At the hybrid DFT (HSE06) level, strontium nitride hydride (Sr2NH) [R-3m] shows a calculated minimum direct band gap of 2.77 eV, a ρ of 3.99 g/cm3 and a signed distance to the hull of all other phases (positive above) of -22 meV/atom. According to SevenNet-l3i5 (machine-learned potential), GaBP2 [P-4m2] has a volume per atom of 15 Å^3/atom.